DFT results

Within r²SCAN, Pb2Hg3SSe4 (R3m) is found to have an effective mass of electrons of 0.20 mₑ. Within r²SCAN, tetragonal K2 O7 Zn6 (P42/mnm) is found to have an effective mass of electrons of 0.29 mₑ. MnPoI6 (P-31m) was studied in r2SCAN+U+rVV10, where its effective mass of electrons equals 0.63 mₑ. monoclinic H5 K3 O14 P4 (C2/c) was studied in r²SCAN, where its effective mass of electrons equals 0.53 mₑ. trigonal Be1 S2 Se1 Zn2 (P3m1) was studied in HSE, where its effective mass of electrons equals 0.21 mₑ. monoclinic C5H4NBr3 (C2/m) was studied in r2SCAN+rVV10, where its effective mass of electrons equals 9.50 mₑ. BiGeF7 (P21) was studied in r²SCAN, where its effective mass of electrons equals 0.90 mₑ. trigonal ordered Rb1.5Na0.5ZnH4 (P-3m1) was studied in r²SCAN, where its effective mass of electrons equals 0.52 mₑ. hexagonal Mo1 Se2 (P-6m2) was studied in mTASK (remark: doubtful), where its effective mass of electrons equals 0.78 mₑ. Experimentally, Mo1 Se2 (P63/mmc) has an electron mass of 0.8 m_e (monolayer). Within r2SCAN+rVV10, monoclinic Ag1 Br6 K2 La1 (P21/c) is found to have an effective mass of electrons of 34.00 mₑ. Within HSE, rhombohedral ordered Ca0.5Sr0.5S0.5Te0.5 (R3m) is found to have an effective mass of electrons of 0.38 mₑ. Within r²SCAN, layered hexagonal MgMoN2 (uniaxial [11-20] strain of +0.5%) is found to have an effective mass of electrons of 0.60 mₑ. triclinic C18H30F2O2P2 (P-1) was studied in r2SCAN+rVV10, where its effective mass of electrons equals 9.80 mₑ. Within GGA-PBEsol, rhombohedral ordered AlP0.125As0.75Sb0.125 (R3m) is found to have an effective mass of electrons of 0.33 mₑ. Within r2SCAN+rVV10, triclinic C15H11BrO (P-1) is found to have an effective mass of electrons of 5.10 mₑ. monoclinic Ga1 Li2 Ni3 O8 (C2/m) was studied in r2SCAN+U, where its effective mass of electrons equals 0.96 mₑ.